Computed values

At the DFT (r2SCAN) level, Pd16S7 (space group No. 217) shows a phonon-limited resistivity at 300 K of 190.0 μΩ cm.
At the DFT (r2SCAN) level, the (110) surface of CuAl (space group No. 11) (Al-terminated, with Al and 2 Cu beneath) shows a tensile surface stress averaged over directions of -0.3 N/m.
According to r2SCAN+rVV10, an orthorhombic Ba2ZnSb2(110)/tetragonal AgGaSe2(101) junction has a work of separation of 0.93 J/m², a shortest distance across of 2.66 Å and an interface dipole of -2.26 eV.
At the r2SCAN+rVV10 with HSE06 band edges level, a Br dopant on a S site in 2H-GaS (in the growth that favours it most) shows a formation energy with Fermi level at valence band top (charge +1) of -0.15 eV, a formation energy with Fermi level at valence band top (charge 0) of 1.53 eV and a formation energy with Fermi level at valence band top (charge -1) of 3.46 eV.
At the DFT (r2SCAN) level, La2Pd3InGa4 (space group P-4m2) shows an electrons per atom (filled shells, La 5d) of 2.0, a band centre from the Fermi level (filled shells, La 5d) of -2.25 eV, an electrons per atom (filled shells, La 4f) of 0.2, a band centre from the Fermi level (filled shells, La 4f) of -1.64 eV, an electrons per atom (filled shells, Pd 4d) of 9.2 and a band centre from the Fermi level (filled shells, Pd 4d) of -3.31 eV.
At the DFT (r2SCAN) level, RuRh3Zn2 (space group P4/mmm) shows a shear modulus of 101 GPa, a Young's modulus of 263 GPa, a Poisson ratio of 0.31, a density of 11.1 g/cm³, a hydrostatic bulk modulus of 222 GPa and a universal anisotropy index of 1.8.
At the DFT (r2SCAN) level, the (10-11) surface of La2GdO3 (space group No. 164) shows a work function of 2.50 eV.
According to DFT-PBEsol, the (11-20) surface of CuBiS2 (space group No. 166) (4.2 Å film) has a surface energy of 0.18 J/m2.
According to DFT (r2SCAN), LaPd7Bi2 (space group I4/mmm) has an interband ε2 (0.5 eV) of 39, an interband ε2 (0.75 eV) of 57, an interband ε2 (1 eV) of 31, an interband ε2 (1.25 eV) of 26, an interband ε2 (1.5 eV) of 21 and an interband ε2 (2 eV) of 23.
According to DFT (r2SCAN), BaNd2PdO5 (space group P4/mbm) has a strongest infrared line of 582 cm-1, a strongest infrared line's intensity of 1479 km/mol, a total infrared intensity of 7193 km/mol and a highest polar longitudinal frequency of 685 cm-1.
According to DFT-PBEsol, ZrRu6P4 (space group No. 187) has a density of states within about 0.4 eV of the Fermi level of 0.381 states/eV per atom.
At the DFT (r2SCAN) level, Ca2ScPt7As3 (space group No. 119) shows an absorption of a small sphere in water (400 to 700 nm) of 16 μm²/μm³ and an absorption of a small sphere in water (700 to 1350 nm) of 3.9 μm²/μm³.
At the DFT-PBEsol level, Si2GeSn (space group No. 160) (at 2 GPa) shows a volume of 23.3 Å³/atom.
At the DFT-PBEsol level, MgLu2SiO6 (space group No. 148) shows an elastic constant C33 of 302.6 GPa, an elastic constant C44 of 58.44 GPa, a Poisson's ratio (Hill average) of 0.297, a longitudinal speed of sound in a polycrystal of 5.603 km/s, a transverse speed of sound in a polycrystal of 3.013 km/s and an elastic Debye temperature of 463.4 K.
At the DFT (r2SCAN) level, (NH4)2NaRh(NO2)6 (space group Fm-3) shows an electrons per atom (filled shells, Rh 4d) of 7.7, a band centre from the valence band top (filled shells, Rh 4d) of -2.15 eV, an electrons per atom (filled shells, N 2p) of 3.0, a band centre from the valence band top (filled shells, N 2p) of -7.49 eV, an electrons per atom (filled shells, H 1s) of 0.4 and a band centre from the valence band top (filled shells, H 1s) of -8.13 eV.
According to r2SCAN, for its lowest face, Cu2Mg11S12 (space group P-3m1) has a surface energy of 0.71 J/m² and a surface ionisation energy of the face of 3.71 eV.
According to DFT (r2SCAN), GaZr6N4 (space group Cmcm) has a states at the Fermi level of 0.43 per eV per atom.
At the DFT (r2SCAN) level, MgZnPbVO6 (space group No. 146) shows a volume of 11.4 Å³/atom.
At the r2SCAN+rVV10 level, C10H6BrN3S (space group No. 2) shows an electron mass (at 15° from [10−1]) of 2.6 m_e, an electron mass (at 21° from [1−10]) of 4.6 m_e and an electron mass (at 15° from [111]) of 23 m_e.
At the MACE-MPA-0 (machine-learned potential) level, Ta2TiNi (space group No. 99) shows a lowest optical phonon at the zone centre (negative if imaginary) of 58.34 cm⁻¹.
According to r2SCAN+rVV10, KCaAs (space group No. 129) has an energy above hull of 0.0 meV/atom, a cohesive energy of 3.10 eV/atom and a density of 2.60 g/cm³.
At the DFT (r2SCAN) level, Mn2Co3Ga (space group No. 65) shows a largest spin moment within a sphere of 3.30 μB.
According to r2SCAN + spin-orbit coupling, electrons in Bi3W2SbO12 (space group P1) has a highest power factor over relaxation time (300 K) of 6.2 ×10¹⁰ W/(m K² s), a highest power factor over relaxation time (600 K) of 13 ×10¹⁰ W/(m K² s) and a highest power factor over relaxation time (900 K) of 21 ×10¹⁰ W/(m K² s).
At the DFT (r2SCAN) level, AgSbTeO6 (space group No. 163) shows a field gradient Vzz (Ag) of -2.25 ×10²¹ V/m², a field gradient's asymmetry (Ag) of 0.00, a field gradient Vzz (Sb) of 6.10 ×10²¹ V/m², a field gradient's asymmetry (Sb) of 0.00, a quadrupole coupling size (Sb) of 80.1 MHz and a highest NQR line (Sb) of 24.0 MHz.